Calculated properties

Compound; Symmetry; Functional; Result
tetragonal Mg3Rh5B2; P4/mbm; r2SCAN; volume of the conventional unit cell (20 atoms) 260.0 Å³
YTe; P63/mmc; r2SCAN+rVV10; unit cell volume (4 atoms) 117.1 Å³
cubic In3BP4; P-43m; rSCAN; "unit cell volume 171.6 Å³; number of atoms in the cell 8"
rhombohedral ScInF6; R-3; r2SCAN; "conventional cell volume (hexagonal axes) 366.7 Å³; number of formula units Z 3"
Al2BNP2; Cm; vdW-DF2; "unit cell volume 176.0 Å³; number of formula units Z 2"
ferroelectric LiTaO3; -; PBE; "unit cell volume (hexagonal axes) 324.9 Å³; number of formula units Z 6; volume per atom 10.83 Å³"
hexagonal Hf2RuAl3; P6_3/mmc; r2SCAN; "conventional cell volume (Z = 2) 200.2 Å³; volume per atom 16.68 Å³"
monoclinic MgSc8(SH)6S10; C2; r2SCAN; "unit-cell volume 1242 Å³; number of formula units Z 2"